DFT results

formula & space group & case & functional & result & experimental value \\
\hline
Sr$_{3}$SiH$_{2}$ & Cmcm & - & r2SCAN+rVV10 & volume per atom 25 Å³/atom & - \\
ZnBeSe$_{2}$(100) slab & Pmc2$_{1}$ & top layer ZnSe, then BeSe, from the bulk band edges & r²SCAN & surface IP 5.7 eV & - \\
InGaZrBr6 & P-31c & - & r2SCAN+rVV10 & electron mass m* in the basal (ab) plane 5.0 m_0; electron mass parallel to the c-axis 1.6 m_0 & - \\
Y$_{3}$WO$_{7}$(110) slab & C222$_{1}$ & - & r²SCAN & E$_{surf}$ 1.1 J m-2 & - \\
Al$_{3}$Ga$_{2}$PAs$_{4}$ & Imm2 & at 1 GPa & GGA-PBEsol & min. optical phonon freq. at Γ (imag. as negative) 64.95 cm^-1 & - \\
luzonite-type In3GaAs4 & P-43m & As on Ga's site, in the growth that favours it most & r2SCAN+rVV10 with HSE06 band edges & defect formation energy ΔH$_{D}$,q (q = +2, E$_{F}$ = E$_{V}$) 0.65 eV; defect formation energy ΔH$_{D}$,q (q = +1, E$_{F}$ = E$_{V}$) 0.85 eV; defect formation energy ΔH$_{D}$,q (q = 0, E$_{F}$ = E$_{V}$) 1.41 eV; defect formation energy ΔH$_{D}$,q (q = -1, E$_{F}$ = E$_{V}$) 2.93 eV & - \\
AlSbSe$_{4}$ & C2/m & - & r2SCAN+rVV10 & L* value 60; colour parameter a* -2; b* coordinate in CIELAB colour space -2; chroma (C*$_{ab}$) 3 & - \\
Sr$_{2}$Ca$_{4}$Bi$_{3}$O$_{2}$ & I4/mmm & - & r2SCAN+rVV10 & elastic constant C$_{11}$ 66.7 GPa; elastic constant C$_{12}$ 53.3 GPa; elastic constant C$_{13}$ 27.0 GPa; elastic constant C$_{33}$ 77.7 GPa; elastic constant C$_{44}$ 22.3 GPa; elastic constant C$_{66}$ 51.8 GPa & - \\
Cs$_{2}$Mn$_{3}$Cl$_{8}$ & C2/m & - & r2SCAN+U+rVV10 & electron density-of-states effective mass 0.54 m_0; effective density of states in the conduction band at room temperature 9.9e+18 per cm³; spacing of the two lowest conduction bands in the spin channel of the CBM 0.24 eV; hole effective mass 17 m_0; effective hole mass for density of states calculations 8.8 m_0; effective density of states at the valence band edge at room temperature 6.5e+20 per cm³ & - \\
trigonal TlCeCdBr6 & P-31c, #163 & - & r2SCAN+U & magnetization 0.035 T & - \\
Pb$_{3}$Sn$_{2}$S$_{3}$Se$_{2}$ & I4mm & - & PET-MAD-S 1.6 (machine-learned potential) & volume per atom 27 Å³/atom & - \\
lithium selenide (110) on copper zinc germanium sulfide (110) & - & - & r2SCAN+rVV10 with HSE06 band edges & VBO (Li$_{2}$Se relative to Cu$_{2}$ZnGeS$_{4}$) -0.34 eV; CBO (Li$_{2}$Se relative to Cu$_{2}$ZnGeS$_{4}$) 1.67 eV & - \\
Na$_{2}$Bi(AsO$_{4}$)(CO$_{3}$) & P2$_{1}$/m & - & r²SCAN & electron density-of-states effective mass 2.3 m_0; effective density of states in the conduction band at room temperature 8.7e+19 per cm³; energy separation to the next conduction band 0.00 eV; hole effective mass 1.7 m_0; effective hole mass for density of states calculations 5.8 m_0; effective density of states at the valence band edge at room temperature 3.5e+20 per cm³ & - \\
Nb$_{2}$CAs MAX phase & - & - & r²SCAN & formation enthalpy -0.8 eV atom⁻¹ & - \\
Ta$_{6}$V$_{2}$Pd & Immm & +1.5% uniaxial strain along [010], other dimensions held & BEEF-vdW & theoretical energy gap 0.0 eV & - \\
Pd$_{5}$Te$_{6}$ & C2/m & - & r²SCAN & volume per atom 24 Å³/atom & - \\
Pd16S7 & I-43m & (100) surface, ending in S (out of 3 S) over 2 Pd and, on the other side, ending in 2 S (out of 3 S) over 2 Pd & r²SCAN & mean specific surface energy 1.13 J m-2; tensile surface stress averaged over both faces and all in-plane directions 1.8 N/m & - \\
Co$_{3}$Ag$_{2}$Cu$_{2}$ & C2/m & - & HSE & theoretical energy gap 0.0 eV & - \\
HfNi4Al3 & R-3m & Ga substituting for Al (8-fold site), 1 in 12 & SOGGA & average DOS within approximately ±0.4 eV of the Fermi level 0.511 states/eV per atom & - \\
Ba$_{2}$RhZn & R3m & - & r2SCAN+rVV10 & plasma energy 2.61 eV; product of electrical resistivity ρ and carrier mean free path λ 27.7 ×10⁻¹⁶ Ω m²; minimum plasma energy ħω_p 2.52 eV; largest principal value of ω$_{p}$ 2.66 eV; ρ$_{0λ}$ along the best axis 27.5 ×10⁻¹⁶ Ω m² & - \\
Ba$_{2}$Cu$_{6}$GaSi & R$\bar{3}$m & - & r²SCAN & Fermi-level density of states 0.45 per eV per atom & - \\
cobaltite (CoAsS) & - & - & r2SCAN + SOC & r²SCAN energy gap with spin-orbit interaction 1.10 eV & band gap = 0.75 eV (cobaltite, 298 K) \\
PdH$_{2}$S$_{4}$O$_{14}$ & P2$_{1}$/c & - & r2SCAN+rVV10 & energy above the convex hull 0.0 meV atom⁻¹; E$_{coh}$ 4.10 eV atom⁻¹; volumetric mass density 3.03 g cm⁻³ & - \\
YMoB4 & Pbam & interstitial H & HSE & (0/1+) CTL above the VBM 0.53 eV; donor ionization energy (0/1+) 0.00 eV & - \\